Simulation summary

With r2SCAN+rVV10, we obtain for BaSn₂Te₃ in C2/c a shear modulus μ of 11.7 GPa, a Young's modulus of 31.1 GPa, a transverse contraction ratio of 0.33, a mass density of 5.75 g/cm³, a bulk modulus of 29.4 GPa and a universal anisotropy factor A_U of 31.